DFT results

crystal  symmetry  method  result
rhombohedral NbTi$_{2}$P$_{2}$H$_{2}$  R$\bar{3}$m, No. 166  r²SCAN  conventional cell volume (hexagonal axes) 253.1 Å³; number of formula units Z 3
Mg2HgZnS4  R3m  PET-MAD-S 1.6 (machine-learned potential)  volume of the conventional unit cell (hexagonal axes) 545.2 Å³; number of formula units Z 3
monoclinic Ag$_{2}$BaSiSe$_{2}$S$_{2}$  C2, No. 5  r²SCAN+rVV10  unit-cell volume (Z = 2) 386.4 Å³
monoclinic BiPb$_{4}$SbBr$_{2}$  P2/m, No. 10  r²SCAN  volume of the conventional unit cell 275.6 Å³; number of atoms in the cell 8